compound, space group, theory, result
NiAs-type NiBi, P63/mmc, r2SCAN meta-GGA, centre wavenumber of the strongest Raman band 93 cm⁻¹
Ga4Sc2Ba6O15, #13, HSE06 hybrid DFT, computed Eg (direct) 5.14 eV; computed Eg^SOC 5.13 eV
C2H5AgN2O5 (glycine silver nitrate), #4, r²SCAN+rVV10, electron effective mass 2.30 m_0
GeAs2S4, #166, "Meep, on r²SCAN with the gap of HSE06", 193 nm extinction ratio as a wire-grid polarizer 9.8 dB; wire-grid polarizer transmittance at 193 nm 25 %
AgIn4Ni, #123, MACE-MPA-0 (machine-learned potential), elastic stiffness c11 71.22 GPa; elastic stiffness c12 48.87 GPa; elastic stiffness c13 40.35 GPa; elastic stiffness c33 65.78 GPa; elastic stiffness c44 -19.85 GPa
In2BiScO6, #187, LAK, electron effective mass 0.49 m_0
AlGaNAs, #9, HSE06 hybrid DFT, computed energy gap 2.1 eV
BiTeI/MoSe2 van der Waals heterostructure, -, HSE06 with r²SCAN's spin-orbit shift, computed energy gap of MoSe2 1.79 eV